Formula  Symmetry  Theory  Volume of the unit cell (Z = 2) [Å³]  Volume per atom [Å³]
Ta6Mo5Fe  Immm  r²SCAN  391.0  16.29